According to DFT-LDA, TiO<sub>3</sub> in P6<sub>3</sub>/mmc has a cell volume V (Z = 2) of 108.4 Å³ and a volume per atom of 13.55 Å³.

According to PBE+D3(BJ), SbAlSe<sub>2</sub>Te in R3m has a cell volume V (hexagonal axes) of 379.9 Å³ and a number of atoms in the cell of 15.

According to DFT (PBEsol), strontium zincate in Pna2<sub>1</sub> has a cell volume V of 247.7 Å³, a number of formula units Z of 4 and a volume per atom of 15.48 Å³.

According to rVV10, FeCoPd<sub>6</sub> in P4/mmm has a cell volume V (8 atoms) of 119.3 Å³.

According to r2SCAN meta-GGA, NaSrZn<sub>2</sub>H<sub>2</sub> in R3m has a cell volume V (hexagonal axes, Z = 3) of 333.0 Å³.

At the rVV10 level, ZrTiSnS<sub>6</sub> in Cm shows a cell volume V of 404.2 Å³, a number of atoms in the cell of 18 and a volume per atom of 22.46 Å³.

At the r2SCAN+rVV10 level, SbBSeS<sub>3</sub> in Cmcm shows a cell volume V (24 atoms) of 501.1 Å³.

According to r2SCAN meta-GGA, YAsP<sub>4</sub> in P2<sub>1</sub>/m has a cell volume V (12 atoms) of 253.4 Å³ and a volume per atom of 21.12 Å³.

At the r2SCAN meta-GGA level, Sc3WN5 in R-3 shows a cell volume V (hexagonal axes, Z = 6) of 860.2 Å³ and a volume per atom of 15.93 Å³.

At the DFT (PBEsol) level, YIrC<sub>2</sub> in Amm2 shows a cell volume V of 105.6 Å³ and a number of atoms in the cell of 8.

At the GFN1-xTB (tight binding) level, Ga3AlN4 in R3m shows a cell volume V (hexagonal axes) of 306.7 Å³ and a number of formula units Z of 3.

At the DFT (PBEsol) level, ScPd<sub>5</sub>Ag<sub>2</sub> in I4/mmm shows a cell volume V of 247.3 Å³ and a number of atoms in the cell of 16.

According to DFT (PBEsol), MoW<sub>3</sub> in Cmcm has a cell volume V of 250.2 Å³, a number of atoms in the cell of 16 and a volume per atom of 15.64 Å³.

According to BEEF-vdW, Ag<sub>6</sub>TaNbS<sub>8</sub> in P-4m2 has a cell volume V of 469.8 Å³ and a number of formula units Z of 1.

According to PET-MAD-S 1.6 (machine-learned potential), In<sub>2</sub>Al<sub>2</sub>N<sub>3</sub>As in Pm has a cell volume V (8 atoms) of 121.7 Å³.

According to r2SCAN meta-GGA, BaCu<sub>3</sub>Ga<sub>2</sub> in Cmcm has a cell volume V (Z = 4) of 441.1 Å³ and a volume per atom of 18.38 Å³.

At the r2SCAN meta-GGA level, cesium dititanate in C2/m shows a cell volume V (18 atoms) of 323.3 Å³.

According to rVV10, CuC<sub>2</sub>N<sub>2</sub>S<sub>2</sub> in P-1 has a cell volume V of 120.5 Å³ and a number of formula units Z of 1.

At the r2SCAN meta-GGA level, FeCo10B3 in Fm-3m shows a cell volume V of 1107 Å³ and a number of formula units Z of 8.

At the r2SCAN+rVV10 level, KLiAg<sub>2</sub>Cl<sub>6</sub> in P1 shows a cell volume V of 244.0 Å³ and a number of formula units Z of 1.

According to PET-OMAD-S (machine-learned potential), La<sub>2</sub>PSe in C2/c has a cell volume V of 871.6 Å³ and a number of atoms in the cell of 32.

According to CHGNet 0.3.0 (machine-learned potential), AgNa<sub>4</sub>Cl<sub>5</sub> in Immm has a cell volume V of 454.3 Å³ and a number of atoms in the cell of 20.

At the r2SCAN+U level, CuMgV<sub>2</sub>O<sub>6</sub> in P2/c shows a cell volume V of 435.2 Å³ and a number of formula units Z of 4.

According to optPBE-vdW, AgCuIn2Se4 in I-4 has a cell volume V (Z = 2) of 441.1 Å³ and a volume per atom of 27.57 Å³.

According to r2SCAN+rVV10, CsGa<sub>3</sub>Te<sub>4</sub> in P2/m has a cell volume V (16 atoms) of 564.5 Å³.

At the r2SCAN meta-GGA level, rock salt lithium chloride in Fm-3m shows a cell volume V of 134.9 Å³, a number of formula units Z of 4 and a volume per atom of 16.86 Å³.

At the r2SCAN meta-GGA level, BaSi<sub>6</sub>N<sub>8</sub> in Imm2 shows a cell volume V (30 atoms) of 359.4 Å³.

According to LDA+SOC, MoSSe in P63mc has a cell volume V (6 atoms) of 108.6 Å³.

At the r2SCAN meta-GGA level, Ru<sub>2</sub>Cu<sub>4</sub>Si in R-3m shows a cell volume V (hexagonal axes, 21 atoms) of 263.1 Å³.

At the r2SCAN+rVV10 level, Li2PbCl4 in I4/mmm shows a cell volume V (Z = 2) of 329.4 Å³ and a volume per atom of 23.53 Å³.

According to PET-OMat-S (machine-learned potential), Sc<sub>2</sub>AgZn in Cmcm has a cell volume V (Z = 4) of 313.5 Å³.

At the r2SCAN+rVV10 level, AlHTe in P21/c shows a cell volume V (12 atoms) of 249.4 Å³ and a volume per atom of 20.78 Å³.